With DFT (r2SCAN), we obtain for Cr2 Li3 Se6 Ti1 (C2/m) a local magnetic moment on Cr of 2.98 μB and a local magnetic moment on Ti of 0.83 μB.